Li4O8Sn3 [R-3m] was studied in r2SCAN meta-GGA, where its volume of the unit cell (hexagonal axes) equals 510.3 Å³, its number of atoms in the cell equals 45 and its volume per atom equals 11.34 Å³.

IrS4Ta [Pmn2_1] was studied in PBE+D3(BJ), where its volume of the unit cell (24 atoms) equals 446.5 Å³.